crystal; symmetry; theory; result
GaAlSe₃; Cmc2₁, orthorhombic; r²SCAN+rVV10; compression modulus 39 GPa
Zr₅Bi₃N; P6₃/mcm, hexagonal; r2SCAN meta-GGA; average interband ε₂ between 800 and 2500 nm 37